wurtzite-stannite Cu2ZnGeS4 [Pmn21] was studied in GGA-PBE, where its unit cell volume equals 305.9 Å³ and its number of atoms in the cell equals 16.
Within GGA-PBEsol, Pt2MnGa [Fm-3m] is found to have a unit cell volume (Z = 4) of 230.8 Å³ and a volume per atom of 14.43 Å³.
La₃Rh₂Sb₃ [R-3m] was studied in r²SCAN, where its unit cell volume (hexagonal axes) equals 663.1 Å³ and its number of formula units Z equals 3.
TiMoP [Pmmn] was studied in GGA-PBEsol, where its unit cell volume equals 86.30 Å³ and its number of atoms in the cell equals 6.
Within r²SCAN, La₅Si₃ [P6₃/mcm] is found to have a unit cell volume of 482.9 Å³ and a number of formula units Z of 2.
Na₄FeO₄ [P-1] was studied in r2SCAN+U, where its unit cell volume equals 237.8 Å³ and its number of formula units Z equals 2.
K3InBr3Cl [Pm-3m] was studied in r²SCAN, where its unit cell volume equals 280.1 Å³ and its number of formula units Z equals 1.
Ag₂CdGeSe₃Te [Amm2] was studied in GGA-PBEsol, where its unit cell volume (Z = 4) equals 868.5 Å³.
Within r²SCAN, Ni2InBi3 [Amm2] is found to have a unit cell volume of 277.6 Å³ and a number of formula units Z of 2.
LiErNiSn [F-43m] was studied in PET-OMat-S (machine-learned potential), where its unit cell volume equals 275.4 Å³, its number of atoms in the cell equals 16 and its volume per atom equals 17.21 Å³.
Within BEEF-vdW, MnRh2Ga [Fm-3m] is found to have a unit cell volume of 225.3 Å³ and a number of formula units Z of 4.
ordered ZnSe₀.₅S₀.₅ [Pmn2₁] was studied in Stillinger-Weber (force field), where its unit cell volume (8 atoms) equals 171.3 Å³.
Within r²SCAN, Cd₂Hg₄Se₃S₃ [P1] is found to have a unit cell volume of 330.2 Å³ and a number of formula units Z of 1.
Ag₂BiO₄ [I4₁/a] was studied in GGA-PBE, where its unit cell volume (Z = 4) equals 385.8 Å³ and its volume per atom equals 13.78 Å³.
Within GGA-PBE, Cu₃O₄ [Pm-3n] is found to have a unit cell volume of 150.8 Å³, a number of atoms in the cell of 14 and a volume per atom of 10.77 Å³.
Eu₂P₃O₁₀ [Cm] was studied in r²SCAN, where its unit cell volume equals 378.3 Å³, its number of formula units Z equals 2 and its volume per atom equals 12.61 Å³.